Formula	Space group	Functional	Highest Cl NQR frequency [MHz]
Fr2CuInCl6	Fm-3m	r2SCAN+rVV10	15.3
Fr2RbCmCl6	Fm-3m	r2SCAN+rVV10	1.41